According to PBEsol0, GaAlAsSb [R3m] has a unit cell volume (hexagonal axes) of 607.0 Å³ and a number of atoms in the cell of 24.
According to LDA, KTlO2 (potassium thallium oxide) [P-3m1] has a unit cell volume of 61.49 Å³ and a number of atoms in the cell of 4.
At the r2SCAN+D4 level, tellurium chloride pentafluoride [P-1] shows a unit cell volume of 245.0 Å³ and a number of atoms in the cell of 14.
According to r2SCAN, MnNi6In intermetallic [P4/mmm] has a unit cell volume of 95.59 Å³, a number of formula units Z of 1 and a volume per atom of 11.95 Å³.
At the r2SCAN+SOC level, SrLiIn4Pd2 [Immm] shows a unit cell volume of 356.3 Å³ and a number of formula units Z of 2.
At the PBEsol level, Ti5Pd intermetallic [P4/mmm] shows a unit cell volume of 96.97 Å³ and a number of formula units Z of 1.
According to GFN1-xTB (tight binding), GaAlInBP4 [Pm] has a unit cell volume (8 atoms) of 162.8 Å³ and a volume per atom of 20.34 Å³.
At the LDA level, TiRhAs (titanium rhodium arsenide) [F-43m] shows a unit cell volume of 193.9 Å³ and a number of formula units Z of 4.
According to r2SCAN, Cr6CN2 [P-31m] has a unit cell volume of 93.24 Å³, a number of formula units Z of 1 and a volume per atom of 10.36 Å³.
At the revPBE level, Sn4As3 (tin arsenide) [R-3m] shows a unit cell volume (hexagonal axes) of 562.8 Å³ and a number of formula units Z of 3.
According to HISS+SOC, IrPtNi2Al4 [R-3m] has a unit cell volume (hexagonal axes) of 307.7 Å³ and a number of atoms in the cell of 24.
According to r2SCAN, LaBi2O4Br [P4/mmm] has a unit cell volume of 148.5 Å³, a number of formula units Z of 1 and a volume per atom of 18.56 Å³.
According to PBEsol, CaCO3-IIIb [P-1] has a unit cell volume (20 atoms) of 239.7 Å³ and a volume per atom of 11.98 Å³.
According to SevenNet-0 (machine-learned potential), BaPbSn2O6 (barium lead tin oxide) [P4/mmm] has a unit cell volume (10 atoms) of 143.8 Å³.
According to PET-OMat-S (machine-learned potential), Fe3NiB4 (iron nickel boride) [Imm2] has a unit cell volume (16 atoms) of 127.3 Å³.
According to r2SCAN, NaOs2O5Cl2 [Amm2] has a unit cell volume (Z = 2) of 323.8 Å³ and a volume per atom of 16.19 Å³.
According to SevenNet-0+D3(BJ) (machine-learned potential), Sn7ZnO8 (tin zinc oxide) [Cm] has a unit cell volume (32 atoms) of 539.2 Å³ and a volume per atom of 16.85 Å³.
According to MACE-MPA-0 (machine-learned potential), ThCu2Si2 (thorium copper silicide) [P4/nmm] has a unit cell volume (Z = 2) of 167.6 Å³.
According to PBE, In4As2NSb [Pm] has a unit cell volume of 215.1 Å³ and a number of atoms in the cell of 8.
According to r2SCAN, HoTeH [P-6m2] (remark: not the ground state) has a unit cell volume of 58.56 Å³ and a number of atoms in the cell of 3.
At the r2SCAN level, Ca2LuF7 (calcium lutetium fluoride) [C2/c] shows a unit cell volume of 498.0 Å³, a number of formula units Z of 4 and a volume per atom of 12.45 Å³.
At the optB88-vdW level, Ti2TaC [P63/mmc] shows a unit cell volume (8 atoms) of 114.3 Å³.
At the LDA level, luzonite-type InGa3N4 shows a unit cell volume of 98.40 Å³ and a number of formula units Z of 1.
According to HSE06, KAgAu2Se2 (potassium silver gold selenide) [C2/m] has a unit cell volume of 370.3 Å³, a number of formula units Z of 2 and a volume per atom of 30.86 Å³.